Computed values

Crystal & Symmetry & Theory & Remark & Result \\
\hline
BiCdO$_{2}$Br & I4mm & r2SCAN+rVV10 & - & unit cell volume 187.4 Å³; number of formula units Z 2; volume per atom 18.74 Å³ \\
CeRhIn5 & P4/mmm & PBE0 & - & conventional cell volume (Z = 1) 165.5 Å³; volume per atom 23.65 Å³ \\
nitryl hexafluoroantimonate ((NO$_{2}$)SbF$_{6}$) & Cmmm & r2SCAN+rVV10 & - & unit cell volume 258.4 Å³; number of formula units Z 2; volume per atom 12.92 Å³ \\
BaCrO4 & Pnma & r²SCAN & - & volume of the conventional unit cell 369.6 Å³; number of atoms in the cell 24 \\
RbCdIrCl$_{6}$ & P312 & HSE & - & volume of the conventional unit cell 273.0 Å³; number of atoms in the cell 9; volume per atom 30.33 Å³ \\
Ba4CaSe5 & R-3m & MACE-MPA-0 (machine-learned potential) & - & cell volume (hexagonal axes) 1049 Å³; number of atoms in the cell 30 \\
ordered Ga$_{0.5}$Al$_{0.5}$Sb & I$\bar{4}$2d & PET-OMAD-S+D3(BJ) (machine-learned potential) & - & conventional cell volume (16 atoms) 445.8 Å³; volume per atom 27.86 Å³ \\
hexagonal CaLi$_{2}$ & - & GGA-PBE & - & cell volume 332.6 Å³; number of atoms in the cell 12 \\
NbW2ReS8 & Pmm2 & GFN1-xTB (tight binding) & doubtful: it relaxed to a cell whose proportions differ from the given one's by over 8% & unit cell volume 200.1 Å³; number of formula units Z 1; volume per atom 16.68 Å³ \\
MnCrSe$_{2}$ & C2/m & r²SCAN & - & volume of the conventional unit cell 158.3 Å³; number of atoms in the cell 8 \\
Ti5Al2C3 & R-3m & PET-OMAD-S (machine-learned potential) & - & unit cell volume (hexagonal axes, Z = 3) 387.0 Å³; volume per atom 12.90 Å³ \\
KCu$_{2}$GeTe$_{4}$ & I$\bar{4}$2m & r²SCAN & - & cell volume V (Z = 2) 475.7 Å³ \\